DFT results

With r²SCAN, we obtain for V2RhC (space group P6_3/mmc) a unit cell volume (8 atoms) of 90.87 Å³.
Calculations on Ba3Mg4Ag4 (space group Immm) with r²SCAN yield a unit cell volume of 630.5 Å³ and a number of atoms in the cell of 22.
Calculations on K2NaLiZn2Se4 (space group C222) with r2SCAN+SOC yield a unit cell volume of 490.7 Å³ and a number of atoms in the cell of 20.
With DFT-LDA, we obtain for CsKGe2Sb2 (space group P3m1) a unit cell volume of 191.5 Å³, a number of formula units Z of 1 and a volume per atom of 31.91 Å³.
With GGA-PBE, we obtain for Ge2Si (space group I4/mmm) a unit cell volume (6 atoms) of 112.5 Å³ and a volume per atom of 18.75 Å³.
With r2SCAN+rVV10, we obtain for Cu2ZnGeS4 (space group Pc) a unit cell volume of 293.1 Å³ and a number of formula units Z of 2.
With PET-OMAD-S (machine-learned potential), we obtain for InGaAl2P2Sb2 (space group Cm) a unit cell volume of 407.5 Å³ and a number of formula units Z of 2.
Calculations on CaMg9Au3 (space group C2/m) with r²SCAN yield a unit cell volume (26 atoms) of 544.7 Å³ and a volume per atom of 20.95 Å³.
Calculations on YNi4Cd (space group F-43m) with MACE-MPA-0 (machine-learned potential) yield a unit cell volume (24 atoms) of 351.0 Å³.
With r2SCAN+U, we obtain for In3Cr5O12 (space group I213) a unit cell volume (80 atoms) of 888.8 Å³.
With r2SCAN+U, we obtain for La2Cu(SeO3)4 (space group P2_1/c) a unit cell volume (38 atoms) of 600.0 Å³.
Calculations on ReMoWSe9 (space group P3m1) with DFT-LDA yield a unit cell volume of 339.1 Å³ and a number of atoms in the cell of 12.
Calculations on Au2In3Sn (space group R-3m) with GGA-PBEsol yield a unit cell volume (hexagonal axes) of 851.1 Å³ and a number of atoms in the cell of 36.
With r²SCAN, we obtain for La2Ni4AlSi3 (space group P-4m2) a unit cell volume (10 atoms) of 163.8 Å³.
With r2SCAN+D3(BJ), we obtain for TaWS2Se2 (space group P-3m1) a unit cell volume (Z = 2) of 239.2 Å³.
With Stillinger-Weber (force field), we obtain for Hg4ZnS2Se3 (space group Imm2) a unit cell volume (20 atoms) of 515.1 Å³ and a volume per atom of 25.76 Å³.